Calculated properties

| crystal | symmetry | case | theory | maximum first-shell Al–neighbour separation r$_{max}$ [Å] | mean lateral strain ε$_{lat}$ [%] |
|---|---|---|---|---|---|
| monoclinic Ru$_{4}$NiAl$_{5}$ | C2/m | ε_[010] = +1.5%, uniaxial | r2SCAN | 3.034 | -0.355 |